DFT results

Compound	Symmetry	Case	Theory	Remark	Result
ScHfZnCd	P4mm	-	rev-vdW-DF2	-	average volume per atom 19 Å3/atom
TaMnFeCo	F$\bar{4}$3m	-	r²SCAN	-	reflectance at 450 nm 55 %; reflectance at 550 nm 55 %; reflectance at 633 nm 54 %; reflectance at 650 nm 54 %
K2CuBr2Cl2	Fmmm	-	HSE06	-	calculated min. direct gap 2.56 eV
Ba4InNb3O12	Im-3m	-	r²SCAN	has imaginary modes; may be too low, without LO-TO splitting	maximum phonon frequency 766 cm-1
ordered In$_{1.5}$Ga$_{0.5}$F$_{3}$	Fm$\bar{3}$m	-	r²SCAN	-	pressure derivative of the band gap -99.1 meV/GPa; calculated dE_g/d ln V 4.45 eV; calculated direct band gap deformation potential ∂E$_{g}$,dir/∂ln V 4.45 eV; bulk modulus B 44.9 GPa
V5Zn	C2/m	-	r²SCAN	-	Bader partial charge averaged over V sites 0.19 e; Bader partial charge averaged over Zn sites -0.93 e
CaLa$_{2}$CoBi	Imma	+1% (001) biaxial strain, out-of-plane dimension fixed	r²SCAN	-	calculated electronic band gap 0.0 eV
Al$_{6}$C$_{3}$N$_{2}$	R$\bar{3}$m	-	r²SCAN	-	plasma frequency 0.51 eV; square root of the mean-square Fermi velocity 1.57 ×10⁵ m/s; ρ$_{0λ}$ product 367 ×10⁻¹⁶ Ω m²; minimum plasma frequency 0.03 eV; maximum plasma frequency 0.63 eV; product of resistivity and electron mean free path along the most favourable axis 245 ×10⁻¹⁶ Ω m²
KScO$_{2}$	P6$_{3}$/mmc	-	HSE06	-	average volume per atom 14 Å3/atom
Ta$_{2}$Nb$_{5}$Mo$_{4}$	C2/m	-	r²SCAN	-	spectral width of the hyperbolic regime 0.00 eV; average interband ε₂ between 800 and 2500 nm 36
(110)-oriented RuPtP surface	F$\bar{4}$3m	7.8-Å-thick slab	r²SCAN	-	near-Fermi-level density of states (DOS, window half-width ≈ 0.2 eV) 0.488 states/eV per atom
Ta$_{3}$W$_{5}$	R32	-	MACE-MPA-0 (machine-learned potential)	-	average volume per atom 17 Å3/atom
MgFe2PdO6	R3	at 600 K	r2SCAN+U	-	lattice heat conductivity 6.2 W/m·K; isotope-pure lattice thermal conductivity (LTC) 6.2 W/m·K; lattice thermal conductivity including grain-boundary scattering (100 nm grains) 4.4 W/m·K; phononic thermal diffusivity 1.7 mm²/s; ρc_v 3.71 MJ/(m³ K); specific-heat-weighted anharmonic phonon linewidth in percent of frequency 3.0
R$\bar{3}$m Bi$_{4}$Se$_{3}$(0001) on top of P$\bar{3}$m1 calcium magnesium nitride (0001)	-	-	r2SCAN+rVV10	this method failed a lab check: work of separation	separation work 0.55 J m⁻²
BaZnTiSe$_{4}$	P4/nbm	-	r2SCAN+rVV10	-	pressure derivative of the band gap -37.3 meV/GPa; calculated dE_g/d ln V 1.17 eV; calculated direct band gap deformation potential ∂E$_{g}$,dir/∂ln V 2.20 eV; bulk modulus B 31.4 GPa
BeTe (beryllium telluride)	F$\bar{4}$3m	-1.5% strain applied along the [110] axis	HSE06	-	lowest optical phonon frequency at Γ (imaginary shown as negative) 475.4 cm-1